| formula | space group | case | functional | result |
|---|---|---|---|---|
| LiSrBi | P4/nmm | (100) surface, 9.6 Å film | PBEsol+D3(BJ) | surface ionization energy 3.3 eV |
| Sn2AsSe | I4_1/amd, No. 141 | - | r2SCAN+rVV10 | resistivity times mean free path along worst axis 37.9 ×10⁻¹⁶ Ω m² |
| ZnMg2N2 | C2/m, No. 12 | - | HSE06 | bulk modulus 102 GPa |
| rhombohedral MgB9N(0001) with a hexagonal MoN(11-20) overlayer | - | - | r2SCAN+rVV10 | shortest distance across 1.55 Å; interface dipole -0.41 eV |
| SrY2O4 | Cmcm | - | r²SCAN | electron Frohlich coupling 2.70; electron polaron binding 177 meV; electron polaron mass 1.3 m_e; hole Frohlich coupling 5.95; mean longitudinal polar phonon 64 meV |
| Al6ScY5 | Immm, No. 71 | - | r²SCAN | resistivity times mean free path along worst axis 27.4 ×10⁻¹⁶ Ω m² |
| fluorite-type lutetium dihydride | Fm-3m, No. 225 | - | r²SCAN | electron-phonon coupling constant λ 0.326; electrons' mean free path at 300 K 10.24 nm |
| CuRh2Si | Fm-3m, No. 225 | Mn_{Cu}, 1 of 8 replaced | PET-OMat-S (machine-learned potential) | substitution energy -0.2 eV |